DFT results

| formula | method | interface energy per unit area [J/m2] |
|---|---|---|
| Zr5Si3/Si(110) interface, with N segregated at the interface | r2SCAN | 0.17 |